DFT results

With r²SCANh, we obtain for Al2As3In4Sb3 [P-4m2] a calculated Eg of 0.68 eV.
With r²SCAN+rVV10 with HSE06 band edges, we obtain for BaSnO3(100) [Pm-3m] on InP(100) [F-43m], coincidence cell 2 a hole barrier from the film into the substrate of -2.05 eV and an electron barrier from the substrate into the film of -0.849 eV.
With r²SCAN, we obtain for strontium gold indium germanide (SrAuIn2Ge) [I4mm] (-0.5% uniaxial strain along [110]) an average volume per atom of 24.6 A^3/atom.
With r²SCAN, we obtain for the Nb-V-Sn compound NbV2Sn [Ama2] an intraband plasma frequency of 1.88 eV, a Fermi-surface rms average of vF of 1.76 ×10⁵ m/s, a product of resistivity and mean free path of 27.0 ×10⁻¹⁶ Ω m², a smallest intraband plasma frequency of 1.86 eV, a maximum plasma frequency of 1.92 eV and a resistivity scaling figure of merit ρλ for the best axis of 26.0 ×10⁻¹⁶ Ω m².